Simulation summary

Q: What does r2SCAN meta-GGA give for the iron aluminum boride Fe5Al2B (space group I4/mcm)?
A: The second-highest principal plasma energy divided by the highest is 0.56, the α_sol (flat surface) is 40 %, the visible light transmission (VLT) at 10 nm film thickness is 22 %, the LSPR quality factor −ε′/ε″ (λ = 633 nm) is 0.15, the reflectance at 633 nm is 59 % and the polarization contrast in reflectance at 633 nm is 0 points.

Q: What does r2SCAN meta-GGA give for Ta2Zn3Al14Si (space group P4/mmm)?
A: The second-highest principal plasma energy divided by the highest is 1, the α_sol (flat surface) is 21 %, the visible light transmission (VLT) at 10 nm film thickness is 11 %, the LSPR quality factor −ε′/ε″ (λ = 633 nm) is 0.97, the reflectance at 633 nm is 80 % and the polarization contrast in reflectance at 633 nm is 0 points.

Q: What does r2SCAN+rVV10 give for the scandium tin oxide Sc2SnO2 (space group I4/mmm)?
A: The second-highest principal plasma energy divided by the highest is 1, the α_sol (flat surface) is 47 %, the visible light transmission (VLT) at 10 nm film thickness is 59 %, the LSPR quality factor −ε′/ε″ (λ = 633 nm) is 0.00, the reflectance at 633 nm is 36 % and the polarization contrast in reflectance at 633 nm is 9 points.